Simulation summary

Formula	Space group	System	Theory	Result
HfRuIrAl	No. 216	+2% strain along the [111] axis, no transverse cell relaxation	r2SCAN	lowest optical phonon at the zone centre (negative if imaginary) 163.5 cm⁻¹
ordered Cs0.5Rb0.5HgSb0.5P0.5	No. 164	-	AM05	elastic constant C44 12.71 GPa; Poisson's ratio (Hill average) 0.253; longitudinal speed of sound in a polycrystal 2.825 km/s; transverse speed of sound in a polycrystal 1.624 km/s; elastic Debye temperature 165.1 K